{"formula": "InCu7O4", "sg": "P2/m", "xc": "DFT-PBE", "unit cell volume [Å³]": 177.4, "number of atoms in the cell": 12, "volume per atom [Å³]": 14.78}
{"formula": "monoclinic ordered Si0.5Sn0.5", "sg": "#8", "xc": "DFT-HSE06", "volume of the conventional unit cell [Å³]": 341.5, "number of atoms in the cell": 16, "volume per atom [Å³]": 21.34}
{"formula": "orthorhombic ZnSnO3", "sg": "#62", "xc": "DFT-r2SCAN", "volume of the conventional unit cell [Å³]": 219.9, "number of formula units Z": 4, "volume per atom [Å³]": 11.00}
{"formula": "monoclinic Rb2Cu3InF12", "sg": "#12", "xc": "DFT-r2SCAN", "cell volume (Z = 2) [Å³]": 553.3, "volume per atom [Å³]": 15.37}
{"formula": "orthorhombic La4NiPdN4", "sg": "#65", "xc": "DFT-PBEsol", "unit cell volume [Å³]": 338.8, "number of formula units Z": 2}
{"formula": "Nd2CoGe2", "sg": "C2/m", "xc": "DFT-r2SCAN", "volume of the conventional unit cell (20 atoms) [Å³]": 436.8}
{"formula": "monoclinic Bi4Ti3O12", "sg": "#9", "xc": "DFT-HSE06", "unit cell volume [Å³]": 982.7, "number of atoms in the cell": 76, "volume per atom [Å³]": 12.93}
{"formula": "monoclinic La3Fe2Ge4", "sg": "#12", "xc": "DFT-PBEsol", "unit cell volume (Z = 2) [Å³]": 370.1}
{"formula": "K3La3Te2S4", "sg": "P-3m1", "xc": "r2SCAN+rVV10", "unit cell volume [Å³]": 379.3, "number of formula units Z": 1}
{"formula": "orthorhombic WMoIrNi", "sg": "#47", "xc": "r2SCAN+rVV10", "volume of the unit cell [Å³]": 55.40, "number of atoms in the cell": 4, "volume per atom [Å³]": 13.85}
{"formula": "trigonal YGa3Al2N6", "sg": "#156", "xc": "DFT-PBE", "unit cell volume [Å³]": 148.4, "number of formula units Z": 1, "volume per atom [Å³]": 12.37}
{"formula": "orthorhombic Mg2LaYSc2Pt4", "sg": "#21", "xc": "HSE12s", "volume of the conventional unit cell [Å³]": 428.5, "number of atoms in the cell": 20}
{"formula": "trigonal HfSnSe3Te", "sg": "#156", "xc": "DFT (LDA)", "unit cell volume [Å³]": 151.5, "number of atoms in the cell": 6, "volume per atom [Å³]": 25.25}
{"formula": "monoclinic Sb2SeTe2", "sg": "#11", "xc": "DFT-r2SCAN", "unit cell volume (10 atoms) [Å³]": 327.6, "volume per atom [Å³]": 32.76}
{"formula": "tetragonal LaOCl", "xc": "r2SCAN+D4", "unit-cell volume [Å³]": 116.7, "number of formula units Z": 2}
{"formula": "orthorhombic WRuCuAl", "sg": "#47", "xc": "MACE-MPA-0 (machine-learned potential)", "cell volume [Å³]": 57.08, "number of formula units Z": 1, "volume per atom [Å³]": 14.27}
{"formula": "cubic SrF2", "sg": "Fm-3m", "xc": "DFT-PBEsol", "unit cell volume (12 atoms) [Å³]": 190.8, "volume per atom [Å³]": 15.90}
{"formula": "orthorhombic HfSe", "sg": "#63", "xc": "DFT-PBEsol", "unit cell volume [Å³]": 149.2, "number of atoms in the cell": 8}
{"formula": "monoclinic Ba4GaI3", "sg": "#13", "xc": "r2SCAN+rVV10", "volume of the unit cell (16 atoms) [Å³]": 698.4, "volume per atom [Å³]": 43.65}
{"formula": "CaNiSn3", "sg": "I4mm", "xc": "DFT (LDA)", "conventional cell volume (Z = 2) [Å³]": 224.3}
{"formula": "triclinic P2O2Te", "sg": "#1", "xc": "r2SCAN+rVV10", "unit-cell volume [Å³]": 1337, "number of atoms in the cell": 70}
{"formula": "LaSc2Ni", "sg": "P4/mmm", "xc": "PET-OMat-S (machine-learned potential)", "conventional cell volume (4 atoms) [Å³]": 91.84}
{"formula": "triclinic Ag2ZnBr2I2", "sg": "#1", "xc": "DFT-HSE06", "unit-cell volume [Å³]": 240.5, "number of atoms in the cell": 7, "volume per atom [Å³]": 34.35}
{"formula": "hexagonal Nb3Mn3ZnGeSi", "sg": "#174", "xc": "DFT-r2SCAN", "unit cell volume (Z = 1) [Å³]": 137.0, "volume per atom [Å³]": 15.22}